Formula & Space group & Theory & Result \\
\hline
Ti₂V₂CN & Imm2 & r2SCAN & conventional cell volume (12 atoms) 143.9 Å³ \\
intermetallic Cu₂NiIn & Cmcm & r2SCAN & unit cell volume (Z = 4) 213.9 Å³ \\
intermetallic Ca₂AuBi & Fm-3m & LDA & unit-cell volume 402.4 Å³; number of formula units Z 4; volume per atom 25.15 Å³ \\
Ca₄TaSbN₆ & C2 & PET-OMat-S+D3(BJ) (machine-learned potential) & unit cell volume (24 atoms) 374.5 Å³ \\